- NbRuPtZn in #119: DFT (r2SCAN) imaginary part of the interband dielectric function at 0.5 eV 17, imaginary part of the interband dielectric function at 0.75 eV 16, imaginary part of the interband dielectric function at 1 eV 19, imaginary part of the interband dielectric function at 1.25 eV 20, imaginary part of the interband dielectric function at 1.5 eV 26, imaginary part of the interband dielectric function at 2 eV 29
- Zr2RhGa3 in #8: DFT (r2SCAN) imaginary part of the interband dielectric function at 3 eV 17, imaginary part of the interband dielectric function at 5 eV 10
- V4Mn3Ir in #47: DFT (r2SCAN) imaginary part of the interband dielectric function at 3 eV 19, imaginary part of the interband dielectric function at 5 eV 11
- Ba2AgZn3Al4 in #115: DFT (r2SCAN) imaginary part of the interband dielectric function at 3 eV 13, imaginary part of the interband dielectric function at 5 eV 4.9
- Ca5YAg6 in Cmmm: DFT (r2SCAN) imaginary part of the interband dielectric function at 3 eV 4.2, imaginary part of the interband dielectric function at 5 eV 3.0
- YPt2In in P63/mmc: DFT (r2SCAN) imaginary part of the interband dielectric function at 3 eV 10, imaginary part of the interband dielectric function at 5 eV 9.1
- PdPt3Zn4 in I4/mmm: DFT (r2SCAN) imaginary part of the interband dielectric function at 3 eV 9.8, imaginary part of the interband dielectric function at 5 eV 6.7
- ZrNb2Ga4 in #139: DFT (r2SCAN) imaginary part of the interband dielectric function at 3 eV 17, imaginary part of the interband dielectric function at 5 eV 11
- Pd8Ge2Si in #12: DFT (r2SCAN) imaginary part of the interband dielectric function at 3 eV 11, imaginary part of the interband dielectric function at 5 eV 6.7
- Er5Pt2Bi in #140: DFT (r2SCAN) imaginary part of the interband dielectric function at 0.5 eV 73, imaginary part of the interband dielectric function at 0.75 eV 38, imaginary part of the interband dielectric function at 1 eV 32, imaginary part of the interband dielectric function at 1.25 eV 24, imaginary part of the interband dielectric function at 1.5 eV 23, imaginary part of the interband dielectric function at 2 eV 13
- Mg4NiPt2 in R-3m: DFT (r2SCAN) imaginary part of the interband dielectric function at 3 eV 8.5, imaginary part of the interband dielectric function at 5 eV 3.9
- Zr2PdZn in #123: DFT (r2SCAN) imaginary part of the interband dielectric function at 0.5 eV 93, imaginary part of the interband dielectric function at 0.75 eV 59, imaginary part of the interband dielectric function at 1 eV 40, imaginary part of the interband dielectric function at 1.25 eV 28, imaginary part of the interband dielectric function at 1.5 eV 19, imaginary part of the interband dielectric function at 2 eV 14